| crystal | space group | functional | result |
|---|---|---|---|
| Cs3RbN6I2 | P4 | r2SCAN | volume of the unit cell 355.4 Å³; number of formula units Z 1 |
| Ho2Ni2Sn | P4/mbm | PBE | cell volume (Z = 2) 195.4 Å³ |